Simulation summary

La6S5Se (C2/m, no. 12); r2SCAN+rVV10; unscreened plasma energy of the conduction electrons: 4.75 eV; minimum unscreened plasma energy over polarizations: 4.43 eV; lowest plasmon energy: 11.77 eV; negative of the ratio of the real to the imaginary part of the permittivity at 633 nm: 1.6; opaque-surface solar absorptance α_sol: 37 %; visible light transmittance of a 10 nm film: 78 %
amorphous BaTiTeOx (Ba:Ti:Te = 31:10:59); r2SCAN+rVV10 (remark: a learned potential made the glass); density ρ: 5.229 g/cm3; Young's modulus (Y): 36.524 GPa; mean number of nearest neighbours around a cation: 5.170; bond length averaged over all bonds: 2.340 angstrom; ΔEf: -1.950 eV atom⁻¹
Br8CsGe2La (P-1, no. 2); r2SCAN+rVV10; electron effective mass: 1.40 mₑ
HfTe6Ti2 (P-31m, no. 162), under biaxial strain of +1.2% in the (0001) plane; r2SCAN+D3(BJ); ε⊥ (normal to the (0001) plane): -0.718 %